Calculations on tetragonal MgPt4Sb3Sr2 [P-4m2] with r2SCAN yield an energy above the ground-state hull of 24 meV/atom, an E_coh of 4.48 eV per atom, a density of states at the Fermi level of 0.40 per eV per atom, an unenhanced Sommerfeld coefficient γ of 9.5 mJ/(mol K²), a ρ of 9.84 g/cc and a ΔHf (incl. SOC) of -0.879 eV per atom.
Calculations on Mn22FeC6 [Fm-3m] with r2SCAN yield an energy above the ground-state hull of 93 meV/atom, an E_coh of 4.17 eV per atom, a density of states at the Fermi level of 0.58 per eV per atom, an unenhanced Sommerfeld coefficient γ of 39.7 mJ/(mol K²) and a ρ of 7.22 g/cc.
Calculations on orthorhombic Au4In [Imma] with r2SCAN yield an energy above the ground-state hull of 18 meV/atom, an E_coh of 3.31 eV per atom, a density of states at the Fermi level of 0.26 per eV per atom, an unenhanced Sommerfeld coefficient γ of 3.05 mJ/(mol K²), a ρ of 16.14 g/cc and a ΔHf (incl. SOC) of -0.095 eV per atom.
With r2SCAN, we obtain for tetragonal CaLaSn [P4/nmm] an energy above the ground-state hull of 20 meV/atom, an E_coh of 3.84 eV per atom, a density of states at the Fermi level of 0.40 per eV per atom, an unenhanced Sommerfeld coefficient γ of 2.82 mJ/(mol K²), a ρ of 4.95 g/cc and a ΔHf (incl. SOC) of -0.749 eV per atom.
With r2SCAN, we obtain for orthorhombic CuGa4IrY2 [Amm2] an energy above the ground-state hull of 4 meV/atom, an E_coh of 4.55 eV per atom, a density of states at the Fermi level of 0.35 per eV per atom, an unenhanced Sommerfeld coefficient γ of 6.56 mJ/(mol K²), a ρ of 8.26 g/cc and a ΔHf (incl. SOC) of -0.717 eV per atom.
Calculations on monoclinic CoGe13PSi17 [Pm] with r2SCAN yield an energy above the ground-state hull of 87 meV/atom, an E_coh of 4.27 eV per atom, a density of states at the Fermi level of 0.02 per eV per atom, an unenhanced Sommerfeld coefficient γ of 1.9 mJ/(mol K²) and a ρ of 3.77 g/cc.
Calculations on tetragonal AlLa2OY [P4/mmm] with r2SCAN yield an energy above the ground-state hull of 51 meV/atom, an E_coh of 5.12 eV per atom, a density of states at the Fermi level of 0.69 per eV per atom, an unenhanced Sommerfeld coefficient γ of 8.10 mJ/(mol K²) and a ρ of 5.63 g/cc.
With r2SCAN, we obtain for orthorhombic N3SrTi2 [Immm] an energy above the ground-state hull of 48 meV/atom, an E_coh of 5.93 eV per atom, a density of states at the Fermi level of 0.36 per eV per atom, an unenhanced Sommerfeld coefficient γ of 5.04 mJ/(mol K²) and a ρ of 4.98 g/cc.
With r2SCAN, we obtain for Zr3Cu4Zn2 [P-3m1] an energy above the ground-state hull of 84 meV/atom, an E_coh of 4.12 eV per atom, a density of states at the Fermi level of 0.44 per eV per atom, an unenhanced Sommerfeld coefficient γ of 9.36 mJ/(mol K²) and a ρ of 7.74 g/cc.
With r2SCAN, we obtain for ZrZn5 [P6/mmm] an energy above the ground-state hull of 60 meV/atom, an E_coh of 2.37 eV per atom, a density of states at the Fermi level of 0.33 per eV per atom, an unenhanced Sommerfeld coefficient γ of 4.68 mJ/(mol K²) and a ρ of 7.53 g/cc.
With r2SCAN, we obtain for orthorhombic CuHfMnSe4 [Imma] an energy above the ground-state hull of 22 meV/atom, an E_coh of 4.35 eV per atom, a density of states at the Fermi level of 0.29 per eV per atom, an unenhanced Sommerfeld coefficient γ of 4.83 mJ/(mol K²), a ρ of 6.56 g/cc and a ΔHf (incl. SOC) of -0.974 eV per atom.
With r2SCAN, we obtain for tetragonal B2MnMo2 [P4/mbm] an energy above the ground-state hull of 0.0 meV/atom, an E_coh of 5.87 eV per atom, a density of states at the Fermi level of 0.33 per eV per atom, an unenhanced Sommerfeld coefficient γ of 3.85 mJ/(mol K²) and a ρ of 8.36 g/cc.